First-principles data

According to PBEsol, Y₂CuZn (P4/mmm) has a unit-cell volume (4 atoms) of 83.70 Å³. According to HSEsol, LaGaTe₂ (R3̄m) has a unit-cell volume (hexagonal axes) of 399.2 Å³, a number of atoms in the cell of 12 and a volume per atom of 33.27 Å³. According to r2SCAN, SrMgSb2 (P4/nmm) has a unit-cell volume of 241.3 Å³, a number of formula units Z of 2 and a volume per atom of 30.16 Å³. At the HSE06 level, BaPdZn₂Si (I4mm) shows a unit-cell volume of 209.8 Å³, a number of atoms in the cell of 10 and a volume per atom of 20.98 Å³. At the LDA level, SiC₃ (P4̄m2) shows a unit-cell volume (Z = 1) of 30.99 Å³. At the r²SCAN+rVV10 level, Rb₄PdC₁₆Cl₆ (Cm) shows a unit-cell volume (Z = 4) of 1969 Å³ and a volume per atom of 18.23 Å³. At the MACE-MPA-0 (machine-learned potential) level, KGeO (I4/mmm) shows a unit-cell volume of 277.9 Å³, a number of atoms in the cell of 12 and a volume per atom of 23.16 Å³. At the SevenNet-l3i5 (machine-learned potential) level, NiAlGe (F4̄3m) shows a unit-cell volume (Z = 4) of 179.1 Å³ and a volume per atom of 14.92 Å³.